{"compound": "Ir3Ni2La", "space_group": "P6/mmm, #191", "system": "(20-21) surface, no spin", "method": "DFT-PBEsol", "surface energy [J/m²]": 2.28}
{"compound": "Zn3Rh4Ti", "space_group": "I4/mmm, #139", "method": "DFT (r2SCAN)", "bulk modulus [GPa]": 204}
{"compound": "Sc6As2Te3S", "space_group": "C2/m", "method": "DFT (r2SCAN)", "formation energy [eV per atom]": -1.57}
{"compound": "C8H24La2O20P4", "space_group": "P-1", "method": "r2SCAN+rVV10", "hole density of states mass [m_e]": 15, "effective density of valence states at 300 K [per cm³]": 1.4e+21, "distance to the next valence band [eV]": 0.59}
{"compound": "Nb3KO8", "space_group": "Cmcm, #63", "system": "neodymium incorporated on the potassium sublattice (Nd_K), in the growth that favours it most", "method": "r2SCAN with HSE06 band edges", "remark": "further charges may be stable", "formation energy with Fermi level in mid gap [eV]": -2.38}
{"compound": "ScAgF4", "space_group": "Cmmm, #65", "method": "DFT (r2SCAN)", "mean Bader basin volume (Ag) [Å³]": 19.8, "mean Bader basin volume (Sc) [Å³]": 8.4, "mean Bader basin volume (F) [Å³]": 16.1}
{"compound": "NiNb2", "space_group": "P63/mmc, #194", "method": "DFT-PBEsol", "elastic Debye temperature [K]": 302.7}
{"compound": "Sr2GeF8", "space_group": "C2/m, #12", "system": "(100) surface, Sr-terminated, with 3 F beneath, from the bulk band edges", "method": "hybrid DFT (HSE06)", "surface ionization energy [eV]": 7.85}
{"compound": "AlIn2MgSr", "space_group": "I-4m2, #119", "method": "DFT (r2SCAN)", "volume [Å³ per atom]": 26.3}
{"compound": "ThCr2Si2-type Co2SrSi2", "method": "DFT-PBEsol", "volume [Å³ per atom]": 15.9}
{"compound": "Sc3TlN2", "space_group": "P63/mmc, #194", "system": "temperature: 300", "method": "Boltzmann equation in the hybrid HSE06", "remark": "without scattering by electrons; metallic, and in good metals electrons carry most of the heat; the lattice part leaves out scattering by electrons, so may be too high", "mean lattice thermal conductivity in HSE06 at 300 K [W/(m K)]": 16.19, "lattice thermal conductivity in its worst direction at 300 K by the Boltzmann equation in HSE06 [W/(m K)]": 8.86, "ratio of the best direction's lattice thermal conductivity to the worst's at 300 K by the Boltzmann equation in HSE06": 2.24}
{"compound": "ZrRhAlO5", "space_group": "P21/c, #14", "method": "DFT (r2SCAN)", "volume [Å³ per atom]": 10.4}
{"compound": "BiGa2RuO8", "space_group": "Cmmm", "system": "99Ru Mössbauer spectrum", "method": "DFT (r2SCAN)", "isomer shift against Ru metal (Ru) [mm/s]": 0.08, "quadrupole coupling (Ru) [mm/s]": -1.50, "field gradient Vzz (Ru) [×10²¹ V/m²]": -19.4, "field gradient's asymmetry (Ru)": 0.69}
{"compound": "PuKCs2Br6", "space_group": "Fm-3m, #225", "method": "r2SCAN+U", "magnetic moment [μB per atom]": 0.50}
{"compound": "Hf2Al2Ca3SiO12", "space_group": "I41/acd, #142", "method": "an estimate of Ce³⁺'s light (r2SCAN+U ΔSCF and a learned potential's force constants)", "estimated Stokes shift of Ce³⁺ [eV]": 0.27, "estimated width of each of Ce³⁺'s two emission bands at 300 K [meV]": 222}
{"compound": "C", "space_group": "Fd-3m, #227", "observed": "density = 3.5 g/cm³ (diamond, 300 K), cohesive energy = 170 kcal/mol, or 7.37 eV per atom (diamond, heat of vaporization)", "method": "DFT (r2SCAN)", "density [g/cm³]": 3.54, "energy above competing phases [meV/atom]": 113, "cohesive energy [eV/atom]": 7.50}
{"compound": "Mn2ZrF8", "space_group": "C2/m", "method": "r2SCAN+U", "mean field temperature [K]": 22, "Curie Weiss temperature [K]": -9.8, "magnon bandwidth [meV]": 2.8, "fastest magnon speed [km/s]": 0.89}
{"compound": "InAsS", "space_group": "P21/m, #11", "system": "electrons in the conduction band", "method": "HSE06+SOC", "Seebeck coefficient at 300 K (doping 1e+20 per cm³) [μV/K]": -57, "Seebeck coefficient at 300 K (doping 1e+21 per cm³) [μV/K]": -46}
{"compound": "LaSi2", "space_group": "P63mc, #186", "observed": "LaSi2 (I41/amd): formation enthalpy = -44.4 kcal/mol (298 K)", "method": "optB88-vdW", "formation energy [eV per atom]": -0.46}
{"compound": "PdP2", "space_group": "C2/c, #15", "system": "hydrogen in an interstitial position (H_i), in the growth that favours it most", "method": "r2SCAN with HSE06 band edges", "formation energy with Fermi level in mid gap [eV]": 1.25}
{"compound": "CuErS2", "space_group": "Pnma, #62", "system": "magnesium incorporated on the copper sublattice (Mg_Cu), in the growth that favours it most", "method": "r2SCAN with HSE06 band edges", "formation energy with Fermi level in mid gap [eV]": 1.13}
{"compound": "Ama2 Sr2SnS4(100) on Fm-3m PbSe(110)", "method": "r2SCAN+rVV10", "work of separation [J/m²]": 0.60, "shortest distance across [Å]": 2.87, "interface dipole [eV]": -0.72}
{"compound": "In4BP5", "space_group": "R3m, #160", "method": "PET-OMat-S (machine-learned potential)", "remark": "without LO-TO splitting", "highest zone-center phonon [cm⁻¹]": 691}
{"compound": "Al2PdTa3C", "space_group": "Fd-3m, #227", "method": "DFT (r2SCAN)", "shear modulus [GPa]": 144, "Young's modulus [GPa]": 354, "Poisson ratio": 0.23, "density [g/cm³]": 11.7, "hydrostatic bulk modulus [GPa]": 216, "universal anisotropy index": 0.02}
{"compound": "ReHo2C2", "space_group": "Pnma, #62", "method": "DFT (r2SCAN)", "mean interband ε2 from 800 to 2500 nm": 18}
{"compound": "Ba3In2H6P6O18", "space_group": "R-3, #148", "method": "DFT (r2SCAN)", "distance to the next valence band [eV]": 0.02}
{"compound": "ZnCoV4", "space_group": "P4/mmm, #123", "method": "PET-OMat-S (machine-learned potential)", "lowest optical phonon at the zone centre (negative if imaginary) [cm⁻¹]": 66.45}
{"compound": "Zn4TeSe3", "space_group": "R3m, #160", "system": "nitrogen incorporated on the selenium sublattice (N_Se), site 3a at 0 0 0.06, in the growth that favours it most", "method": "r2SCAN+rVV10 with HSE06 band edges", "formation energy with Fermi level in mid gap [eV]": 1.33}
{"compound": "film of R-3m Ge4As2Te7(0001) on Fm-3m HfO2(111)", "method": "r2SCAN+rVV10", "work of separation [J/m²]": 0.318, "shortest distance across [Å]": 3.26, "interface dipole [eV]": -0.000903}
{"compound": "ZnPtSr2", "space_group": "P4/mmm, #123", "method": "DFT-PBEsol", "transverse speed of sound in a polycrystal [km/s]": 1.762, "elastic Debye temperature [K]": 198.1}
{"compound": "TlBiP2Se6", "space_group": "P21/c", "method": "r2SCAN+rVV10 shifted to the HSE06 gap", "calculated onset above band gap [eV]": 0.26, "onset of direct absorption at 10 per μm [eV]": 2.50, "direct absorption at 589 nm [per μm]": 1.2, "efficiency of an ideal solar cell 0.5 μm thick by direct absorption [%]": 19.1}
{"compound": "C18H16Cl2N4Pd", "space_group": "P-1, #2", "method": "DFT (r2SCAN)", "remark": "doubtful", "electron effective mass [electron masses]": 8.85}